Al4GaTi2Ge (space group C2/m, No. 12), (31-2) slab, slab: large
functional: the study of adsorption in BEEF-vdW (on RPBE's structures)
BEEF-vdW ensemble spread of the H* binding energy: 0.07 eV
BEEF-vdW ensemble spread of the N* binding energy: 0.35 eV
BEEF-vdW ensemble uncertainty in the adsorption energy difference between H and N: 0.31 eV

Ir2Ge5 (space group C2/c, No. 15), (100) slab
functional: the study of adsorption in BEEF-vdW (on RPBE's structures)
BEEF-vdW ensemble spread of the H* binding energy: 0.09 eV
BEEF-vdW ensemble spread in ΔE_ads(CO): 0.17 eV
standard deviation of E_ads(H) − E_ads(CO) over the BEEF-vdW ensemble: 0.11 eV